DFT results

MgNiO$_{3}$ [P$\bar{3}$1c]
functional: r²SCAN+rVV10
density: 4.72 g/cm³
energy above competing phases: 26 meV/atom
cohesive energy: 4.82 eV/atom

Ag$_{3}$ClF$_{3}$ [P$\bar{1}$]
functional: r²SCAN
energy above hull: 16 meV/atom
cohesive energy: 2.86 eV/atom
density: 5.80 g/cm³

Mg$_{6}$PdIn$_{5}$ [Cmmm]
functional: r²SCAN
interband ε2 (3 eV): 7.8
interband ε2 (5 eV): 2.2

Ti2VO6 [Pnnm], (010) surface, 9.9 Å film
functional: HSE
largest spin moment on one atom: 0.779 μB

TiRu$_{2}$Al [P4/mmm]
functional: r²SCAN
lattice constant a: 3.035 Å
lattice constant c: 6.024 Å

film of orthorhombic IrSi(101) on orthorhombic YF$_{3}$(010)
functional: r²SCAN+rVV10
remark: this method failed a lab check: work of separation
work of separation: 0.297 J/m²

CaPd6Cu6 [C2/m], neutral Pd vacancy (site 1 of 3), 26-atom cell, from the pure elements
functional: r²SCAN
formation energy: 1.39 eV

orthorhombic Cu$_{2}$ZnSiS$_{4}$(010)/cubic PbS(111) stack
functional: r²SCAN+rVV10 with HSE06 band edges
valence offset (film less substrate): -1.66 eV

SrHfN2 [P4/nmm], at 300 K
functional: r²SCAN
lattice thermal conductivity: 6.5 W/(m K)
isotopically pure lattice thermal conductivity: 6.5 W/(m K)
lattice thermal conductivity in 100 nm grains: 5.0 W/(m K)
lattice thermal diffusivity: 3.2 mm²/s
isochoric heat capacity: 2.02 MJ/(m³ K)
heat capacity weighted anharmonic linewidth percent of frequency: 2.2

AlBP$_{2}$ [P3m1]
functional: HSE
calculated band gap: 1.25 eV

NaGaSiO$_{4}$ [P6$_{3}$]
functional: r²SCAN
electronic permittivity: 2.57
ionic permittivity: 4.03
refractive index: 1.60
birefringence: 0.019
reflectance below the gap: 0.054
electronic polarisability: 7.42 Å³ per formula unit

Ba$_{2}$Zr$_{7}$O$_{16}$ (11$\bar{2}$3) surface [R$\bar{3}$], top layer 2 O, then 3 O, from the bulk band edges
functional: r²SCAN
surface electron affinity: 2.14 eV